Computed values

1. HfZrIr2Sb2 (Pm): r2SCAN mean Bader charge (Hf) 1.77 e, mean Bader charge (Zr) 1.71 e, mean Bader charge (Ir) -1.73 e, mean Bader charge (Sb) -0.01 e
2. Ca6Sn2O (Fm-3m): r2SCAN mean Bader charge (Ca) 1.29 e, mean Bader charge (Sn) -2.59 e, mean Bader charge (O) -1.57 e
3. Ag6AuZn5 (Immm): r2SCAN mean Bader charge (Ag) -0.19 e, mean Bader charge (Au) -0.53 e, mean Bader charge (Zn) 0.33 e
4. RbEuBeF6 (P21/m): r2SCAN mean Bader charge (Rb) 0.92 e, mean Bader charge (Eu) 2.35 e, mean Bader charge (Be) 1.78 e, mean Bader charge (F) -0.84 e